Simulation summary

compound  symmetry  system  method  remark  result
a-Ag10Se90  -  -  r2SCAN+rVV10  a learned potential made the glass  density 4.84 g/cc
Sr3Ba3As4P2  P-62m, no. 189  -  r2SCAN+rVV10  -  hull distance 39 meV/atom; cohesive energy of the solid 3.91 eV/atom; density 4.44 g/cc
Zn2MgO3  Imm2, no. 44  electrons  HSE06 with spin–orbit coupling  -  thermopower S with 1e+18 carriers/cm³ at 300 K -338 uV/K; thermopower S with 1e+19 carriers/cm³ at 300 K -156 uV/K; thermopower S with 1e+20 carriers/cm³ at 300 K -43 uV/K
NiSb3  Im-3, no. 204  -  r2SCAN  -  B_0 80 GPa